Computed values

compound; space group; method; spin-orbit-induced spin splitting in the valence band [meV]; magnitude of the conduction-band spin splitting [meV]
K3RuH7; Fmm2; r2SCAN with spin–orbit coupling; 0.00; 0.00